Formula, Symmetry, Theory, Remark, Result
Sn3GeC4, Amm2, r2SCAN, -, unit cell volume 251.6 Å³; number of atoms in the cell 16
tetragonal BaAl₂PbO₆, P4/mmm, r2SCAN+rVV10, -, volume of the conventional unit cell 109.9 Å³; number of atoms in the cell 10
monoclinic Sr₂BiSbO₂Te₃, Cm, SevenNet-l3i5 (machine-learned potential), -, volume of the unit cell 516.1 Å³; number of atoms in the cell 18
Pb3ZnS2Se2, Cm, MACE-MPA-0 (machine-learned potential), -, conventional cell volume 527.3 Å³; number of formula units Z 2
Mg3Cu6AlGa2, C2/m, r2SCAN, -, cell volume (Z = 2) 333.2 Å³
monoclinic lithium triniobate, P2₁/c, vdW-DF-cx, -, unit cell volume (48 atoms) 549.0 Å³; volume per atom 11.44 Å³
gamma-TiCu, P4/nmm, MACE-MPA-0 (machine-learned potential), -, unit cell volume 57.64 Å³; number of atoms in the cell 4; volume per atom 14.41 Å³
monoclinic CdTh₅Se₄, C2/m, r2SCAN+rVV10, -, conventional cell volume 542.2 Å³; number of atoms in the cell 20
tetragonal ZnMnP, P4/nmm, LDA, doubtful: it relaxed to a cell whose proportions differ from the given one's by over 8%, unit cell volume (Z = 2) 75.37 Å³
scheelite-type lithium lutetium fluoride, -, PBEsol, -, volume of the unit cell 274.7 Å³; number of atoms in the cell 24; volume per atom 11.45 Å³
NbMoCo3Al3, Pmm2, SevenNet-0 (machine-learned potential), -, conventional cell volume 110.2 Å³; number of formula units Z 1; volume per atom 13.77 Å³
YTlS2, R-3m, PBEsol, -, "cell volume (hexagonal axes, 12 atoms) 300.7 Å³; volume per atom 25.06 Å³"
orthorhombic barium manganate, Pnma, r2SCANh, -, volume of the unit cell (24 atoms) 364.1 Å³; volume per atom 15.17 Å³
defect chalcopyrite HgIn₂Te₄, I4̄, optB86b-vdW, -, unit cell volume 494.9 Å³; number of formula units Z 2
tetragonal YScIn₆, P4/mmm, HSE06, -, unit-cell volume 193.1 Å³; number of formula units Z 1
monoclinic Sn₃PbS₂Se₂, C2/m, MACE-MPA-0 (machine-learned potential), -, volume of the conventional unit cell 432.7 Å³; number of formula units Z 2; volume per atom 27.05 Å³
AlB3N4, Pmm2, PET-OMAD-S+D3(BJ) (machine-learned potential), -, unit cell volume 82.05 Å³; number of atoms in the cell 8
cubic yttrium dialuminide, Fd3̄m, r2SCAN, -, volume of the conventional unit cell (24 atoms) 484.5 Å³; volume per atom 20.19 Å³
orthorhombic CdAl₂Bi₂, Cmmm, r2SCAN, -, unit-cell volume (10 atoms) 268.7 Å³; volume per atom 26.87 Å³
MnGa2O2F4, P42/mnm, r2SCAN, -, unit cell volume 200.2 Å³; number of formula units Z 2
orthorhombic Cs₄Ge₃S₃, Fmm2, PET-OMat-S (machine-learned potential), -, unit cell volume 1537 Å³; number of formula units Z 4; volume per atom 38.42 Å³
tetragonal TiAgGa, P4/nmm, r2SCAN, -, volume of the unit cell (6 atoms) 98.36 Å³; volume per atom 16.39 Å³
tetragonal AuScTe₂, I4̄2d, SOGGA, -, unit cell volume (16 atoms) 507.6 Å³
HfIrB, Pnma, r2SCAN, -, unit cell volume 161.0 Å³; number of formula units Z 4; volume per atom 13.42 Å³